First-principles data

formula	symmetry	theory	result
LaBi2	Cmmm	r2SCAN+rVV10	lanthanum 5d occupation number per atom 2.1; lanthanum 4f occupation number per atom 0.2; band center ε_4f − E_F of occupied La states -1.37 eV; bismuth 6s occupation number per atom 1.7; band center ε_6s − E_F of occupied Bi states -11.01 eV; bismuth 6p occupation number per atom 3.3
MgZrNi4	F-43m	r²SCAN	zirconium 4d occupation number per atom 3.4; band center ε_4d − E_F of occupied Zr states -2.77 eV; nickel 3d occupation number per atom 8.9; band center ε_3d − E_F of occupied Ni states -2.14 eV
Rb3CeSc3Se8	R-3m	r2SCAN+rVV10	rubidium 4p occupation number per atom 6.0; occupied Rb 4p band centre relative to the VBM -10.65 eV; cerium 5d occupation number per atom 2.2; cerium 4f occupation number per atom 1.0; occupied Ce 4f band centre relative to the VBM -0.65 eV; scandium 3d occupation number per atom 1.6
Ca2MgNi16	R3m	r²SCAN	nickel 3d occupation number per atom 8.9; band center ε_3d − E_F of occupied Ni states -2.07 eV
Na2Sr3Br8	C2/m	r2SCAN+rVV10	bromine 4p occupation number per atom 5.8; occupied Br 4p band centre relative to the VBM -0.96 eV
SrNi2AsN	Cmcm	r²SCAN	nickel 3d occupation number per atom 8.7; band center ε_3d − E_F of occupied Ni states -2.42 eV; arsenic 4s occupation number per atom 1.7; band center ε_4s − E_F of occupied As states -11.94 eV; arsenic 4p occupation number per atom 4.1; band center ε_4p − E_F of occupied As states -4.12 eV
Cs2KBiCl6	P21/c	r2SCAN+rVV10	cesium 5p occupation number per atom 6.0; occupied Cs 5p band centre relative to the VBM -6.32 eV; potassium 3p occupation number per atom 6.0; occupied K 3p band centre relative to the VBM -11.46 eV; bismuth 6s occupation number per atom 2.0; occupied Bi 6s band centre relative to the VBM -8.54 eV
CoPdRhS4	Imma	r²SCAN	cobalt 3d occupation number per atom 7.7; band center ε_3d − E_F of occupied Co states -1.96 eV; palladium 4d occupation number per atom 8.9; band center ε_4d − E_F of occupied Pd states -3.01 eV; rhodium 4d occupation number per atom 7.8; band center ε_4d − E_F of occupied Rh states -3.00 eV
NbNi9In2	P4/mmm	r²SCAN	indium 5p occupation number per atom 2.5; band center ε_5p − E_F of occupied In states -4.02 eV
ScCo3GeC	P6/mmm	r²SCAN	scandium 3d occupation number per atom 1.9; band center ε_3d − E_F of occupied Sc states -2.61 eV; cobalt 3d occupation number per atom 7.9; band center ε_3d − E_F of occupied Co states -2.31 eV; germanium 4s occupation number per atom 1.4; band center ε_4s − E_F of occupied Ge states -10.16 eV
Hf2TiAl	P4/mmm	r²SCAN	hafnium 5d occupation number per atom 3.2; band center ε_5d − E_F of occupied Hf states -1.76 eV; titanium 3d occupation number per atom 2.8; band center ε_3d − E_F of occupied Ti states -1.29 eV; aluminum 3p occupation number per atom 2.4; band center ε_3p − E_F of occupied Al states -2.63 eV
Sr2Ge2Bi	Cmmm	r2SCAN+rVV10	germanium 4s occupation number per atom 1.5; band center ε_4s − E_F of occupied Ge states -8.54 eV; germanium 4p occupation number per atom 3.2; band center ε_4p − E_F of occupied Ge states -2.69 eV; bismuth 6s occupation number per atom 1.8; band center ε_6s − E_F of occupied Bi states -10.76 eV
Cs2PbV2O7	R-3m	r²SCAN	cesium 5p occupation number per atom 5.9; occupied Cs 5p band centre relative to the VBM -6.72 eV; lead 6s occupation number per atom 1.9; occupied Pb 6s band centre relative to the VBM -4.70 eV; lead 6p occupation number per atom 0.8; occupied Pb 6p band centre relative to the VBM -3.09 eV
Tl3Re2OCl10	I4/mmm	r2SCAN+rVV10	oxygen 2p occupation number per atom 4.6; occupied O 2p band centre relative to the VBM -5.94 eV; chlorine 3p occupation number per atom 5.3; occupied Cl 3p band centre relative to the VBM -3.17 eV
FrYbS2	R-3m	r2SCAN+rVV10	ytterbium 5d occupation number per atom 1.9; ytterbium 4f occupation number per atom 13.2; band center ε_4f − E_F of occupied Yb states -1.74 eV; sulfur 3p occupation number per atom 4.9; band center ε_3p − E_F of occupied S states -1.66 eV
Cs3RbCr2O8	P-3m1	r²SCAN	oxygen 2p occupation number per atom 4.8; occupied O 2p band centre relative to the VBM -1.55 eV
C8H10Br3Cu2NO2	P-1	r2SCAN+rVV10	nitrogen 2p occupation number per atom 2.4; occupied N 2p band centre relative to the VBM -7.95 eV; hydrogen 1s occupation number per atom 0.6; occupied H 1s band centre relative to the VBM -7.43 eV; copper 3d occupation number per atom 9.8; occupied Cu 3d band centre relative to the VBM -1.38 eV
C24H22FeN4O2	P-1	r2SCAN+rVV10	nitrogen 2p occupation number per atom 3.6; occupied N 2p band centre relative to the VBM -4.93 eV; hydrogen 1s occupation number per atom 0.7; occupied H 1s band centre relative to the VBM -6.70 eV; iron 3d occupation number per atom 6.7; occupied Fe 3d band centre relative to the VBM -0.63 eV
Sm4N2S3	C2/m	r²SCAN	samarium 5d occupation number per atom 1.7; occupied Sm 5d band centre relative to the VBM -2.39 eV; nitrogen 2p occupation number per atom 4.0; occupied N 2p band centre relative to the VBM -1.16 eV; sulfur 3p occupation number per atom 4.8; occupied S 3p band centre relative to the VBM -2.43 eV
Rb5CoO2Se	P4/mmm	r2SCAN+rVV10	selenium 4p occupation number per atom 5.3; occupied Se 4p band centre relative to the VBM -2.23 eV
Rb2Pb2(CO3)3	I213	r²SCAN	rubidium 4p occupation number per atom 6.0; occupied Rb 4p band centre relative to the VBM -10.00 eV; lead 6s occupation number per atom 1.9; occupied Pb 6s band centre relative to the VBM -5.47 eV; lead 6p occupation number per atom 0.9; occupied Pb 6p band centre relative to the VBM -4.02 eV
Li2VF5·H2O	P-1	r2SCAN+U	vanadium 3d occupation number per atom 2.9; occupied V 3d band centre relative to the VBM -2.27 eV; oxygen 2p occupation number per atom 5.0; occupied O 2p band centre relative to the VBM -6.09 eV; hydrogen 1s occupation number per atom 0.3; occupied H 1s band centre relative to the VBM -8.87 eV
Tl2PaTaO6	Fm-3m	r²SCAN	thallium 6s occupation number per atom 1.8; occupied Tl 6s band centre relative to the VBM -3.10 eV; thallium 6p occupation number per atom 0.5; occupied Tl 6p band centre relative to the VBM -3.60 eV; protactinium 6d occupation number per atom 1.7; occupied Pa 6d band centre relative to the VBM -4.51 eV
Fr6BaCl8	Fm-3m	r2SCAN+rVV10	barium 5p occupation number per atom 6.0; occupied Ba 5p band centre relative to the VBM -10.07 eV; chlorine 3p occupation number per atom 5.8; occupied Cl 3p band centre relative to the VBM -0.45 eV
C9H12F9OP	R3c	r2SCAN+rVV10	carbon 2p occupation number per atom 2.6; occupied C 2p band centre relative to the VBM -4.85 eV; hydrogen 1s occupation number per atom 0.7; occupied H 1s band centre relative to the VBM -4.73 eV; phosphorus 3p occupation number per atom 1.9; occupied P 3p band centre relative to the VBM -4.41 eV
gadolinium fluoride sulfate (Gd(SO4)F)	Pnma	r²SCAN	oxygen 2p occupation number per atom 4.8; occupied O 2p band centre relative to the VBM -2.68 eV; fluorine 2p occupation number per atom 5.6; occupied F 2p band centre relative to the VBM -2.19 eV
CuPt2RhO6	Cmmm	r2SCAN+U	oxygen 2p occupation number per atom 4.9; band center ε_2p − E_F of occupied O states -5.15 eV
CsScTeSe	R3m	r2SCAN+rVV10	cesium 5p occupation number per atom 6.0; occupied Cs 5p band centre relative to the VBM -9.30 eV; scandium 3d occupation number per atom 1.6; tellurium 5s occupation number per atom 1.8; occupied Te 5s band centre relative to the VBM -10.41 eV; tellurium 5p occupation number per atom 4.9
Ti5Ga6	Immm	r²SCAN	titanium 3d occupation number per atom 3.0; band center ε_3d − E_F of occupied Ti states -1.54 eV; gallium 4s occupation number per atom 1.1; band center ε_4s − E_F of occupied Ga states -6.92 eV; gallium 4p occupation number per atom 2.3; band center ε_4p − E_F of occupied Ga states -3.28 eV
LaRh5Ge2	Immm	r²SCAN	lanthanum 5d occupation number per atom 2.0; band center ε_5d − E_F of occupied La states -2.58 eV; lanthanum 4f occupation number per atom 0.2; band center ε_4f − E_F of occupied La states -1.62 eV; rhodium 4d occupation number per atom 8.3; band center ε_4d − E_F of occupied Rh states -2.39 eV
CsBaPaS4	I4mm	r2SCAN+rVV10	cesium 5p occupation number per atom 6.0; occupied Cs 5p band centre relative to the VBM -7.22 eV; barium 5p occupation number per atom 6.0; occupied Ba 5p band centre relative to the VBM -12.73 eV; protactinium 6d occupation number per atom 2.9; protactinium 5f occupation number per atom 1.7
potassium triniobate (KNb3O8)	Cmcm	r²SCAN	potassium 3p occupation number per atom 6.0; occupied K 3p band centre relative to the VBM -10.80 eV; niobium 4d occupation number per atom 2.6; occupied Nb 4d band centre relative to the VBM -3.19 eV; oxygen 2p occupation number per atom 4.8; occupied O 2p band centre relative to the VBM -1.98 eV